Simulation summary

SrZn2Sb2 (#62), temperature: 300, carriers: electrons, doping: 19 by AMSET, without screening, in r²SCAN with spin-orbit coupling -> n-type carrier mobility at 300 K computed with AMSET 197 cm²/(V s), AMSET-predicted Seebeck coefficient α at 300 K for 10¹⁹ cm⁻³ electron doping -254 μV/K, maximum n-type power factor at 300 K (AMSET) 22.6 μW/(cm K²)